At the r²SCAN and r²SCAN+rVV10 level, K<sub>3</sub>BAs<sub>2</sub> (C2/c) shows a highest polar longitudinal frequency of 1029 cm-1.
At the r²SCAN+U and HSE06 level, Co<sub>2</sub>Y<sub>5</sub>O<sub>12</sub> (P1) shows a highest polar longitudinal frequency of 721 cm-1.
At the r2SCAN level, Hf<sub>3</sub>InF<sub>15</sub> (R-3c) shows a highest polar longitudinal frequency of 615 cm-1.
According to r2SCAN, Sn<sub>2</sub>Tm<sub>2</sub>O<sub>7</sub> (Fd-3m) has a highest polar longitudinal frequency of 711 cm-1.
At the r²SCAN and r²SCAN+rVV10 level, Ag<sub>2</sub>SiTe<sub>2</sub>Se (Cmc2<sub>1</sub>) shows a highest polar longitudinal frequency of 392 cm-1.
According to r2SCAN, RhF<sub>3</sub> (Fd-3m) has a highest polar longitudinal frequency of 616 cm-1.
At the r²SCAN and r²SCAN+rVV10 level, ordered Mg<sub>0.25</sub>Cd<sub>0.75</sub>Se (P-43m) shows a highest polar longitudinal frequency of 299 cm-1.
According to r2SCAN, BaB2O4 (R-3c) has a highest polar longitudinal frequency of 1509 cm-1.
At the r2SCAN level, K3LiSi4 (Pnma) shows a highest polar longitudinal frequency of 498 cm-1.
At the r2SCAN level, ordered Hf<sub>0.25</sub>Zr<sub>0.75</sub>O<sub>2</sub> (P-1) shows a highest polar longitudinal frequency of 805 cm-1.
At the r²SCAN+U and HSE06 level, FeMg<sub>6</sub>O<sub>8</sub> (Fm-3m) shows a highest polar longitudinal frequency of 711 cm-1.
According to r²SCAN and r²SCAN+rVV10, ZnRb<sub>2</sub>P<sub>2</sub>Se<sub>6</sub> (P-1) has a highest polar longitudinal frequency of 496 cm-1.
According to r²SCAN and r²SCAN+rVV10, In<sub>2</sub>MgTe<sub>2</sub>Se<sub>2</sub> (C2) has a highest polar longitudinal frequency of 287 cm-1.
At the r²SCAN and r²SCAN+rVV10 level, In<sub>2</sub>GeTe<sub>4</sub> (I-4) shows a highest polar longitudinal frequency of 177 cm-1.
At the r2SCAN level, BaZnTe2O7 (Ama2, orthorhombic) shows a highest polar longitudinal frequency of 797 cm-1.
According to r²SCAN and HSE06, IrMg<sub>3</sub>O<sub>6</sub> (R-3) has a highest polar longitudinal frequency of 786 cm-1.